DFT results

crystal; space group; case; theory; result
Zn11YGe; C2/m; -; DFT-r2SCAN; compression modulus 87 GPa
I4/mmm Y2BiO2(001) on P63mc MgTe(11-20), fit 3; -; -; r²SCAN+rVV10; "minimum distance across the interface d_min 3.37 Å; interface dipole -0.427 eV"
GaV2C MAX phase; -; +1.5% biaxial strain in the (0001) plane; SevenNet-0 (machine-learned potential); lowest q = 0 optical phonon frequency ν_opt (minus sign if imaginary) 64.87 cm-1
barium triselenide; Cmcm; -; r²SCAN+rVV10; ΔE_f -1.2 eV atom⁻¹
Re3Ba5O15F; P6_3cm; -; r²SCAN shifted to the HSE06 gap; "threshold energy for direct absorption of 1 per micrometer 4.15 eV; calculated E_onset − E_g 0.09 eV; threshold energy for direct absorption of 10 per micrometer 4.79 eV; α_dir(589 nm) 0.00 per μm; ideal PCE at 0.5 μm absorber thickness (direct transitions only) 0.0 %"
CdRb2GeTe4; I-42m; -; DFT-r2SCAN; "mass density 4.96 g/cm3; energy relative to competing phases -13 meV per atom; cohesive energy per atom 2.68 eV atom⁻¹"
MnW5; Cmmm; -; DFT-r2SCAN; "average QTAIM charge of W -0.05 e; average QTAIM charge of Mn 0.24 e"
NiCu2W; P4/mmm; on the lattice of WRu2Ni; DFT (LDA); "DOS near E_F (about ±0.2 eV) 1.801 states/eV per atom; average band velocity magnitude at E_F 1.770 10⁵ m/s; spin polarization around the Fermi energy -7.35 %; largest single-site spin moment (m_max) 0.603 μ_B"